r2SCAN+DMFT at 600 K, paramagnetic predicts that tetragonal BaLaV$_{2}$O$_{6}$ [P4/mmm] (double counting: following, bands: r2scan, kelvin: 600) has a DMFT bandgap E$_{g}$ in the PM phase of 0.0 eV and a largest unscreened (instantaneous) local moment along one axis within DMFT of 1.76 μ_B.